{"formula": "Sr2PdPt3In4", "sg": "P-4m2", "xc": "DFT (r2SCAN)", "indium 5p occupation number per atom": 2.2, "normalized first moment of the occupied In 5p projected density of states about E_F [eV]": -2.91}
{"formula": "KFe2Se3", "sg": "Cmcm", "xc": "r2SCAN and HSE06", "frequency of the strongest IR mode [cm⁻¹]": 246, "band strength A of the most intense IR absorption [km/mol]": 338, "summed IR intensity ΣI_IR [km/mol]": 663, "maximum polar LO phonon wavenumber [cm⁻¹]": 314}
{"formula": "Ce5Sn3", "sg": "I4/mcm", "xc": "DFT (r2SCAN)", "atomisation energy per atom [eV per atom]": 4.45, "density ρ [g/cc]": 7.01, "formation energy per atom including spin-orbit coupling [eV per atom]": -0.746}
{"formula": "Ba3Cd2In3", "sg": "Cmcm", "xc": "r2SCAN+rVV10", "particle elongation (Gibbs–Wulff construction)": 1.11, "Wulff shape flatness": 1.11, "Wulff area fraction of the main facet family [%]": 22, "area-weighted mean surface energy from the Wulff construction [J m⁻²]": 0.64, "formation energy of a 5 nm nanoparticle [eV per atom]": -0.335, "equilibrium morphology sphericity": 0.93}
{"formula": "KZrS2", "sg": "R-3m", "xc": "DFT (r2SCAN)", "density ρ [g/cc]": 3.59, "energy relative to competing phases [meV/atom]": 2, "atomisation energy per atom [eV per atom]": 4.86, "electronic density of states at the Fermi level N(E_F) [per eV per atom]": 0.41}
{"formula": "InNbO3", "sg": "R-3", "case": "n-type conduction", "xc": "r2SCAN+SOC", "remark": "The undoped crystal's own electrons and holes change the coefficient by 10 μV/K or more up to 10¹⁸ per cm³ at 900 K, and the second set's often at heavier doping and lower temperature too. Those values hang on the gap, and on giving electrons and holes the same relaxation time. r2SCAN usually makes a gap too narrow. HSE06 gives these bands a gap of 1.53 eV", "Seebeck coefficient at 600 K and a carrier concentration of 1e+18 cm⁻³ [μV/K]": -774, "Seebeck coefficient at 600 K and a carrier concentration of 1e+19 cm⁻³ [μV/K]": -575, "Seebeck coefficient at 600 K and a carrier concentration of 1e+20 cm⁻³ [μV/K]": -377, "Seebeck coefficient at 600 K and a carrier concentration of 1e+21 cm⁻³ [μV/K]": -178}
{"formula": "Cr2Ir3B5", "sg": "Imm2", "xc": "DFT (r2SCAN)", "electric field gradient V_zz at Cr [×10²¹ V/m²]": -1.31, "electric field gradient asymmetry η at the chromium nucleus": 0.60, "magnitude of the Cr quadrupole coupling constant [MHz]": 4.75, "highest-frequency Cr NQR line [MHz]": 2.51}
{"formula": "In4B2As3Sb3", "sg": "P3m1", "xc": "DFT-PBEsol", "V/N [Å³/atom]": 26.1}
{"formula": "Hf2RuPdBi2", "sg": "I-42d", "case": "vacancy on the Bi sublattice, in the growth environment that most promotes this defect", "xc": "r2SCAN with HSE06 band edges", "defect formation enthalpy with the Fermi energy at midgap [eV]": 4.33}
{"formula": "LuTaN2", "sg": "P6_3/mmc", "xc": "DFT (r2SCAN)", "density ρ [g/cc]": 13.80, "energy relative to competing phases [meV/atom]": -13, "atomisation energy per atom [eV per atom]": 7.19, "electronic density of states at the Fermi level N(E_F) [per eV per atom]": 0.01}
{"formula": "KAuSe2", "sg": "P4/mbm", "xc": "r2SCAN+rVV10", "m_h* (ab plane) [mₑ]": 1.1, "effective mass of holes in the c direction [mₑ]": 4.8}
{"formula": "trilithium vanadate", "sg": "Pmn2_1", "xc": "DFT (r2SCAN)", "peak electromechanical coupling k² of the shear thickness mode [%]": 8.7, "largest effective e_31 of a substrate-clamped film [C/m2]": 0.64, "maximum piezoelectric energy-harvesting figure of merit (FOM) [GPa]": 5.9}
{"formula": "L12 ScPt3", "sg": "Pm-3m", "xc": "DFT (r2SCAN)", "differential Raman cross section per unit volume of the strongest line [×10⁻⁹ per cm per sr]": 0, "total Raman scattering efficiency [×10⁻⁹ per cm per sr]": 0}
{"formula": "TiNi3Si2", "sg": "P-6m2", "xc": "DFT-PBEsol", "DOS within ~0.2 eV of E_F [states/eV per atom]": 0.771, "spin polarization near the Fermi level [%]": 4.80, "maximum local spin moment [Bohr magnetons]": 0.164}
{"formula": "CdPo", "sg": "F-43m", "xc": "HSE06+D3", "heat of formation [eV per atom]": -0.25}
{"formula": "MgZnSnO4", "sg": "Cm", "xc": "DFT-PBEsol", "computed band gap [eV]": 1.85}
{"formula": "Rb2DyYSe4", "sg": "P2/m", "xc": "r2SCAN+rVV10", "rubidium 4p occupation number per atom": 6.0, "normalized first moment of the occupied Rb 4p projected density of states about the VBM [eV]": -10.51, "dysprosium 5d occupation number per atom": 1.8, "yttrium 4d occupation number per atom": 1.7, "selenium 4p occupation number per atom": 4.9, "normalized first moment of the occupied Se 4p projected density of states about the VBM [eV]": -1.53}
{"formula": "ordered In0.1Ga0.1Al0.8As0.4P0.6", "sg": "Pm", "xc": "B1WC", "computed direct band gap [eV]": 2.163, "median of the optical transition energies [eV]": 5.478}
{"formula": "V on GaAs(001)", "xc": "DFT (r2SCAN)", "energy per unit interface area [J m⁻²]": 0.21}
{"formula": "C4H6N2O4", "sg": "P-1", "xc": "r2SCAN+rVV10", "stiffness matrix element C11 [GPa]": 44.8, "stiffness matrix element C12 [GPa]": 15.6, "stiffness matrix element C13 [GPa]": 18.1, "stiffness matrix element C22 [GPa]": 57.3, "stiffness matrix element C23 [GPa]": 10.4, "stiffness matrix element C33 [GPa]": 24.0}
{"formula": "BaCu3O4", "sg": "Cmmm", "case": "+1.5% strain applied along the [001] axis", "xc": "DFT (r2SCAN)", "remark": "without LO-TO splitting", "top zone-centre optical mode [cm⁻¹]": 597}
{"formula": "magnesium chromate(VI)", "sg": "Cmcm", "case": "P substitutional on Cr, in equilibrium with the competing phases the host would decompose into", "xc": "r2SCAN with HSE06 band edges", "remark": "further charges may be stable", "defect formation enthalpy with the Fermi energy at midgap [eV]": 1.63}
{"formula": "C2H6N4O4PRb", "sg": "Fdd2", "xc": "r2SCAN+rVV10", "phonon cut-off frequency ν_max [cm⁻¹]": 3565, "highest LO phonon frequency at Γ [cm⁻¹]": 3565, "phonon band centre [cm⁻¹]": 989, "Debye temperature from the mean phonon frequency [K]": 1898, "width of the largest phonon bandgap [cm⁻¹]": 1566, "zero-point energy correction [meV/atom]": 184.0}
{"formula": "MgHgZn2S4", "sg": "I-42m", "case": "electrons", "xc": "HSE06+SOC", "Seebeck coefficient at 900 K and a carrier concentration of 1e+18 cm⁻³ [μV/K]": -442, "Seebeck coefficient at 900 K and a carrier concentration of 1e+19 cm⁻³ [μV/K]": -250, "Seebeck coefficient at 900 K and a carrier concentration of 1e+20 cm⁻³ [μV/K]": -94}
{"formula": "tantalum(IV) oxide", "sg": "Pbca", "xc": "r2SCAN+SOC", "remark": "The undoped crystal's own electrons and holes change the coefficient by 10 μV/K or more up to 10²¹ per cm³ at 300 K, up to 10²¹ at 600 K and up to 10²¹ at 900 K, and the second set's often at heavier doping and lower temperature too. Those values, of which some even have their sign reversed, hang on the overlap, and on giving electrons and holes the same relaxation time. r2SCAN can close a real gap", "Seebeck tensor component S_aa at 300 K without doping [μV/K]": 21, "Seebeck tensor component S_aa at 600 K without doping [μV/K]": 28, "Seebeck tensor component S_aa at 900 K without doping [μV/K]": 17, "thermopower S (undoped, b direction, 300 K) [μV/K]": -9, "thermopower S (undoped, b direction, 600 K) [μV/K]": -5, "thermopower S (undoped, b direction, 900 K) [μV/K]": -14}
{"formula": "indium sesquitelluride", "sg": "C2/m", "case": "2D sheet, 2 ML", "xc": "rVV10", "energy of cleavage [J m⁻²]": 0.34}
{"formula": "Sn2PO4", "sg": "P-3", "xc": "r2SCAN+rVV10", "computed band gap [eV]": 0.00}
{"formula": "HfW", "sg": "Fd-3m", "xc": "hybrid DFT (HSE06)", "softest optical mode frequency at q = 0 (negative if unstable) [cm⁻¹]": 105.8}
{"formula": "Cs2Mg3NpF12", "sg": "R-3m", "xc": "r2SCAN shifted to the HSE06 gap", "static refractive index n(0)": 1.45, "ion-clamped dielectric constant": 2.10, "n at 589 nm": 1.46, "birefringence Δn at long wavelengths": 0.010, "optical anisotropy Δn (589 nm)": 0.010, "constringence": 88}
{"formula": "ternary skutterudite Rh2Ge3Se3", "sg": "R-3", "case": "vacancy on the Ge sublattice, 18f position, fractional coordinates 0.01, 0.17, 0.84, synthesis conditions most favouring the defect", "xc": "r2SCAN with HSE06 band edges", "remark": "further charges may be stable", "defect formation enthalpy with the Fermi energy at midgap [eV]": 1.72}
{"formula": "hafnium disulfate", "sg": "Pnma", "xc": "r2SCAN+rVV10", "heat of formation [eV per atom]": -2.11}
{"formula": "Ca6TeSe5", "sg": "C2/m", "xc": "r2SCAN+rVV10", "distance between the nearest calcium and selenium atoms [Å]": 2.90, "distance between the nearest calcium and tellurium atoms [Å]": 3.08}